[r²SCAN] intermetallic Ta3W in Immm: plasma frequency = 6.75 eV, rms Fermi velocity = 5.96 ×10⁵ m/s, resistivity times mean free path = 6.79 ×10⁻¹⁶ Ω m², lowest plasma frequency = 5.45 eV, highest plasma frequency = 7.86 eV, resistivity times mean free path along best axis = 4.89 ×10⁻¹⁶ Ω m²
[r²SCAN] intermetallic Ba3Ga2Al3 in P63/mmc: nearest neighbours (Ga–Al) = 2.69 Å, nearest neighbours (Ba–Ga) = 3.42 Å
[r²SCAN+rVV10] Cs3Sr2Br5Cl2 in I4/mmm: distance to the next valence band = 0.00 eV
[PET-OMat-S (machine-learned potential)] NbCu in P4/mmm: lowest optical phonon at the zone centre (negative if imaginary) = 159.4 cm⁻¹
[GW (G0W0 from r²SCAN)] LaSeO3F in P-1, -1.5% strain applied along the [001] axis: calculated smallest direct gap = 7.085 eV
[HSE] InGaZnO4 (IGZO) in P2/m, F_{i}-Al_{Zn}, ordered alloy (remark: shallow levels aren't counted): lowest stable charge = 0 e
[r²SCAN+rVV10 shifted to the HSE06 gap] CuAsO4 in C2/m: refractive index at long wavelengths = 2.33, electronic permittivity = 5.44, refractive index at 589 nm = 2.74, birefringence at long wavelengths = 0.825, birefringence at 589 nm = 1.268, onset of direct absorption at 1 per μm = 2.49 eV
[r²SCAN+rVV10 shifted to the HSE06 gap] Cd2GeSiAs4 in I-4: refractive index at long wavelengths = 3.42, electronic permittivity = 11.7, refractive index at 589 nm = 4.38, birefringence at long wavelengths = 0.020, birefringence at 589 nm = 0.152, onset of direct absorption at 1 per μm = 1.25 eV